Calculated properties

According to the study of doping limits (r²SCAN, against HSE06's band edges), monoclinic Na2PbC4O8 [C2/c] has an E_C − E_F at the n-type doping limit of 1.49 eV.
At the the study of doping limits (r²SCAN, against HSE06's band edges) level, monoclinic V3KO8 [P21/m] shows an E_C − E_F at the n-type doping limit of -0.22 eV.
At the the study of doping limits (r²SCAN, against HSE06's band edges) level, thortveitite-type In2Si2O7 shows an E_C − E_F at the n-type doping limit of -0.70 eV, a p-type dopability limit above the valence band edge of 1.40 eV and a lower of the n-type and p-type doping limits of -0.70 eV.
According to the study of doping limits (r²SCAN+rVV10, against HSE06's band edges), CdZnSn2As4 [I-4] has an E_C − E_F at the n-type doping limit of -0.54 eV, a p-type dopability limit above the valence band edge of -0.04 eV and a lower of the n-type and p-type doping limits of -0.54 eV.
According to the study of doping limits (r²SCAN+rVV10, against HSE06's band edges), tetragonal Cd2TeSe [P-4m2] has an E_C − E_F at the n-type doping limit of -0.66 eV and a p-type dopability limit above the valence band edge of -0.18 eV.
According to the study of doping limits (r²SCAN, against HSE06's band edges), monoclinic NbCuO3 [C2/m] has an E_C − E_F at the n-type doping limit of 0.86 eV and a p-type dopability limit above the valence band edge of 0.82 eV.